First-principles data

crystal; space group; theory; remark; result
La2PPd6; R-3m; r²SCAN+SOC; -; conventional cell volume (hexagonal axes, 27 atoms) 500.6 Å³
stibioclaudetite (AsO3Sb); P21/c; MACE-MPA-0+D3(BJ) (machine-learned potential); -; "conventional cell volume 329.2 Å³; number of formula units Z 4"
As3Br3P2Ti2; Cm; LDA; -; "conventional cell volume 424.9 Å³; number of atoms in the cell 20; volume per atom 21.24 Å³"
O2V; P-3m1; r²SCAN; -; conventional cell volume (3 atoms) 33.78 Å³
BiPbZr6; C2; r²SCAN; -; conventional cell volume (Z = 4) 772.8 Å³
As2BrCa4I; R-3m; r²SCAN; -; "conventional cell volume (hexagonal axes) 714.7 Å³; number of formula units Z 3"
Ge3S3SnTe; Amm2; GGA-PBEsol; doubtful: it relaxed to a cell whose proportions differ from the given one's by over 8%; "conventional cell volume 360.1 Å³; number of formula units Z 2"
ZrFe3Si2; C2/m; r²SCAN; -; "conventional cell volume 493.6 Å³; number of formula units Z 6"
Al2BN3; P3m1; r²SCAN; -; conventional cell volume (Z = 1) 53.79 Å³
AsC2GaSc4; P-6m2; r²SCAN; -; conventional cell volume (Z = 1) 134.1 Å³
Ni3Ti2V; R-3m; PET-MAD-S 1.6 (machine-learned potential); -; conventional cell volume (hexagonal axes, Z = 3) 230.2 Å³
Cd2SnSiSb4; I-42m; r²SCAN; -; "conventional cell volume 521.9 Å³; number of formula units Z 2"
MgNbO3; R3c; r²SCAN; -; "conventional cell volume (hexagonal axes) 332.4 Å³; number of atoms in the cell 30; volume per atom 11.08 Å³"
C4MgN4PbS4; I-4; r²SCAN0; -; "conventional cell volume (Z = 2) 569.5 Å³; volume per atom 20.34 Å³"
CuNaS2Zn; P3m1; r²SCAN; -; conventional cell volume (Z = 1) 90.70 Å³
Ba4CdO4Se4Zn3; Pm; GGA-PBE; -; "conventional cell volume 376.9 Å³; number of formula units Z 1"